Computed values

formula & symmetry & theory & remark & formation energy per atom [eV atom⁻¹] \\
\hline
Hg$_{3}$ZnSTe$_{3}$ & Pmm2, orthorhombic & SOGGA & doubtful: it includes the strain energy of another functional's geometry & -0.18 \\